Calculations on ThRhSb (F-43m) with HSE06 with spin–orbit coupling yield a Seebeck coefficient at zero doping and T = 600 K of -126 uV/K and a Seebeck coefficient at zero doping and T = 900 K of -107 uV/K.